Simulation summary

Crystal, Symmetry, Theory, Remark, Result, experiment
Tl2OsBr4Cl2, C2/m, r2SCAN+rVV10, -, energy above hull 0.0 meV/atom; cohesive energy 3.17 eV/atom; density 6.54 g/cm³; formation energy with spin-orbit coupling -0.708 eV/atom, -
BaSn2BrF5, P4/nmm, DFT (r2SCAN), -, energy above hull 0.0 meV/atom; cohesive energy 4.37 eV/atom; density 5.55 g/cm³; formation energy with spin-orbit coupling -2.774 eV/atom, -
NiC4O4·4H2O, C2/c, r2SCAN+U+rVV10, -, energy above hull 147 meV/atom; density 2.15 g/cm³, -
TiCuTeO6, C2/c, DFT (r2SCAN), -, energy above hull 67 meV/atom; cohesive energy 4.76 eV/atom; density 5.46 g/cm³; formation energy with spin-orbit coupling -1.650 eV/atom, -
C11H10Cl2CuIN2S2, P-1, r2SCAN+rVV10, -, energy above hull 289 meV/atom; cohesive energy 4.60 eV/atom; density 2.09 g/cm³; formation energy with spin-orbit coupling -0.047 eV/atom, -
Mo2NpLi2O10, P-1, r2SCAN+U, -, energy above hull 0.0 meV/atom; density 4.44 g/cm³, -
C12H12IN3O, P-1, r2SCAN+rVV10, -, energy above hull 248 meV/atom; cohesive energy 4.87 eV/atom; density 1.94 g/cm³; formation energy with spin-orbit coupling -0.068 eV/atom, -
MnPO4, Pnma, r2SCAN+U, -, energy above hull 5 meV/atom; density 3.76 g/cm³, density 3.4 g/cm³ (purpurite)
CoLiRbI4, P21/m, r2SCAN+U+rVV10, -, energy above hull 31 meV/atom; density 4.22 g/cm³; formation energy with spin-orbit coupling -0.967 eV/atom, -
C4H12N6O4S2, C2/c, r2SCAN+rVV10, -, energy above hull 149 meV/atom; cohesive energy 4.19 eV/atom; density 1.70 g/cm³, -
C22H32N2O11, P1, r2SCAN+rVV10, -, energy above hull 135 meV/atom; cohesive energy 4.71 eV/atom; density 1.44 g/cm³, -
K2Tl3GaI6, C2/m, r2SCAN+rVV10, -, energy above hull 50 meV/atom; cohesive energy 2.67 eV/atom; density 5.12 g/cm³; formation energy with spin-orbit coupling -0.903 eV/atom, -
PuK2Cl4F2, P-1, r2SCAN+U, -, energy above hull 30 meV/atom; density 3.60 g/cm³, -
URb4Br7, C2/m, r2SCAN+U, -, energy above hull 99 meV/atom; density 3.58 g/cm³, -
ErPSe4, P-1, r2SCAN+rVV10, 4f levels left out, energy above hull 0.0 meV/atom; density 5.36 g/cm³, -
Na3SmTm2Se6, C2/m, r2SCAN+rVV10, 4f levels left out, energy above hull 3 meV/atom; density 5.72 g/cm³, -